Task: estimate the OFR2 result for Zr7C3Te6 [P-31m].
Answer: atomic volume 21.4 Å³/atom

Task: estimate the r2SCAN meta-GGA result for tetragonal Ti5CoNi4 [P4/mmm].
Answer: unscreened free-carrier plasma energy ħω_p 4.44 eV, minimum principal-axis bare plasma energy ħω_p,min 2.80 eV, ħω of the lowest plasmon 15.46 eV, solar absorptance of an opaque sample 44 %, visible transmittance T_vis at a film thickness of 10 nm 31 % and spectral width of the indefinite-permittivity range 0.00 eV

Task: estimate the r2SCAN meta-GGA result for tetragonal Sr2Cu2CoO2Se2 [I4/mmm].
Answer: root-mean-square displacement of strontium along the c axis at 298 K 0.091 angstrom, rms vibrational amplitude of strontium in a direction perpendicular to c at 298 K 0.087 angstrom, root-mean-square displacement of copper along the c axis at 298 K 0.131 angstrom, rms vibrational amplitude of copper in a direction perpendicular to c at 298 K 0.161 angstrom, root-mean-square displacement of cobalt along the c axis at 298 K 0.147 angstrom and rms vibrational amplitude of cobalt in a direction perpendicular to c at 298 K 0.069 angstrom

Q: What does r2SCAN meta-GGA give for orthorhombic Ti2TaRh5 [Pbam]?
A: The ε_1 at 633 nm is 10 and the imaginary part of the relative permittivity at 633 nm is 29.

Task: estimate the r2SCAN meta-GGA result for orthorhombic Rb4TiNb18O49 [Immm].
Answer: magnetization M 0.00 μ_B/atom

Q: What does r2SCAN meta-GGA give for tetragonal Sc2ZnAl [P4/mmm]?
A: The transverse wave speed c_T in a polycrystalline solid is 3.547 km/s and the Debye temperature from elastic constants is 440.2 K.

Task: estimate the r2SCAN meta-GGA result for FePt4Cu3 [P4/mmm].
Answer: density of states at the Fermi energy including spin-orbit interaction 0.35 per eV per atom and atomisation energy per atom including spin-orbit effects 4.85 eV/atom

Q: What does r2SCAN+rVV10 give for monoclinic C10H21Br2N3 [P21]?
A: The CBM effective mass is 5.20 m₀.

Q: What does r2SCAN meta-GGA give for tetragonal Mn4Fe2GeSi [P-4m2] (remark: doubtful)?
A: The lowest zone-centre optic mode frequency (negative when imaginary) is 125.6 1/cm.

Q: What does SCAN give for orthorhombic Cd3HgS4 [Pmm2] (remark: doubtful: it includes the strain energy of another functional's geometry)?
A: The enthalpy of formation is -0.62 eV/atom.

Task: estimate the r2SCAN meta-GGA result for the (001) surface of FeNiP6 [C2/m] (ending in half a plane of P over 2 P).
Answer: average surface energy of the two slab faces 1.59 J/m^2 and average tensile surface stress (τ_11 + τ_22)/2 0.4 N/m

Q: What does mBEEF give for monoclinic V2Cr2C3 [C2/m]?
A: The calculated VBM–CBM gap is 0.00 eV.